Computed values

Within r2SCAN, IrCu<sub>4</sub>Zn<sub>4</sub> (#139) is found to have a n(Ir 5d) per atom summed over filled states of 8.6, a centre of gravity of the occupied Ir 5d states with respect to the Fermi energy of -2.77 eV, a n(Cu 3d) per atom summed over filled states of 9.8, a centre of gravity of the occupied Cu 3d states with respect to the Fermi energy of -3.35 eV, a n(Zn 3d) per atom summed over filled states of 10 and a centre of gravity of the occupied Zn 3d states with respect to the Fermi energy of -7.85 eV.

Within r2SCAN+rVV10, NaPb<sub>2</sub>GaBr<sub>6</sub> (#146) is found to have a n(Pb 6s) per atom summed over filled states of 2.0, a normalized first moment of the occupied Pb 6s projected density of states about the VBM of -7.06 eV, a n(Pb 6p) per atom summed over filled states of 1.3, a n(Ga 4s) per atom summed over filled states of 2.0, a normalized first moment of the occupied Ga 4s projected density of states about the VBM of -2.90 eV and a n(Ga 4p) per atom summed over filled states of 0.9.

Within r2SCAN, La<sub>2</sub>Pd<sub>3</sub>PtAs<sub>4</sub> (#115) is found to have a n(La 5d) per atom summed over filled states of 2.1, a centre of gravity of the occupied La 5d states with respect to the Fermi energy of -2.89 eV, a n(La 4f) per atom summed over filled states of 0.2, a centre of gravity of the occupied La 4f states with respect to the Fermi energy of -2.02 eV, a n(Pd 4d) per atom summed over filled states of 9.2 and a centre of gravity of the occupied Pd 4d states with respect to the Fermi energy of -3.75 eV.

C<sub>4</sub>H<sub>8</sub>CdO<sub>6</sub> (#14) was studied in r2SCAN+rVV10, where its n(Cd 4d) per atom summed over filled states equals 10, its normalized first moment of the occupied Cd 4d projected density of states about the VBM equals -5.76 eV, its n(H 1s) per atom summed over filled states equals 0.5, its normalized first moment of the occupied H 1s projected density of states about the VBM equals -5.48 eV, its n(C 2p) per atom summed over filled states equals 2.5 and its normalized first moment of the occupied C 2p projected density of states about the VBM equals -4.80 eV.

C<sub>11</sub>H<sub>7</sub>Cl<sub>2</sub>NS (#4) was studied in r2SCAN+rVV10, where its n(S 3p) per atom summed over filled states equals 3.9, its normalized first moment of the occupied S 3p projected density of states about the VBM equals -2.72 eV, its n(Cl 3p) per atom summed over filled states equals 5.0 and its normalized first moment of the occupied Cl 3p projected density of states about the VBM equals -3.40 eV.

SbClF<sub>10</sub> (#57) was studied in r2SCAN+rVV10, where its n(Sb 5s) per atom summed over filled states equals 0.6, its normalized first moment of the occupied Sb 5s projected density of states about the VBM equals -6.49 eV, its n(Sb 5p) per atom summed over filled states equals 0.8, its normalized first moment of the occupied Sb 5p projected density of states about the VBM equals -3.27 eV, its n(Cl 3p) per atom summed over filled states equals 2.3 and its normalized first moment of the occupied Cl 3p projected density of states about the VBM equals -8.49 eV.

Sr<sub>4</sub>CuZnW<sub>2</sub>O<sub>12</sub> (#83) was studied in r2SCAN+U, where its n(Cu 3d) per atom summed over filled states equals 9.1, its normalized first moment of the occupied Cu 3d projected density of states about the VBM equals -3.64 eV, its n(Zn 3d) per atom summed over filled states equals 9.9, its normalized first moment of the occupied Zn 3d projected density of states about the VBM equals -4.43 eV, its n(W 5d) per atom summed over filled states equals 3.0 and its normalized first moment of the occupied W 5d projected density of states about the VBM equals -4.68 eV.

Within r2SCAN+rVV10, CsK(OH)I (#11) is found to have a n(Cs 5p) per atom summed over filled states of 6.0, a normalized first moment of the occupied Cs 5p projected density of states about the VBM of -7.26 eV, a n(K 3p) per atom summed over filled states of 6.0, a normalized first moment of the occupied K 3p projected density of states about the VBM of -11.94 eV, a n(O 2p) per atom summed over filled states of 5.2 and a normalized first moment of the occupied O 2p projected density of states about the VBM of -1.19 eV.

TeSe<sub>2</sub> (#12) was studied in r2SCAN+rVV10, where its n(Te 5s) per atom summed over filled states equals 2.0, its normalized first moment of the occupied Te 5s projected density of states about the VBM equals -10.67 eV, its n(Te 5p) per atom summed over filled states equals 3.7, its normalized first moment of the occupied Te 5p projected density of states about the VBM equals -2.81 eV, its n(Se 4p) per atom summed over filled states equals 4.2 and its normalized first moment of the occupied Se 4p projected density of states about the VBM equals -3.33 eV.

Within r2SCAN, Au<sub>2</sub>O<sub>2</sub>(SO<sub>4</sub>) (#7) is found to have a n(Au 5d) per atom summed over filled states of 8.8, a normalized first moment of the occupied Au 5d projected density of states about the VBM of -3.90 eV, a n(S 3p) per atom summed over filled states of 1.2, a normalized first moment of the occupied S 3p projected density of states about the VBM of -7.91 eV, a n(O 2p) per atom summed over filled states of 4.8 and a normalized first moment of the occupied O 2p projected density of states about the VBM of -4.15 eV.

Ba<sub>5</sub>Bi<sub>3</sub>F (#140) was studied in r2SCAN+rVV10, where its n(Ba 5p) per atom summed over filled states equals 6.0, its normalized first moment of the occupied Ba 5p projected density of states about the VBM equals -13.97 eV, its n(Bi 6s) per atom summed over filled states equals 1.8, its normalized first moment of the occupied Bi 6s projected density of states about the VBM equals -9.74 eV, its n(Bi 6p) per atom summed over filled states equals 4.8 and its normalized first moment of the occupied Bi 6p projected density of states about the VBM equals -1.25 eV.

La<sub>4</sub>Bi<sub>2</sub>AsN<sub>2</sub> (#12) was studied in r2SCAN+rVV10, where its n(Bi 6p) per atom summed over filled states equals 3.5, its centre of gravity of the occupied Bi 6p states with respect to the Fermi energy equals -1.67 eV, its n(As 4s) per atom summed over filled states equals 1.5, its centre of gravity of the occupied As 4s states with respect to the Fermi energy equals -9.33 eV, its n(As 4p) per atom summed over filled states equals 3.8 and its centre of gravity of the occupied As 4p states with respect to the Fermi energy equals -1.34 eV.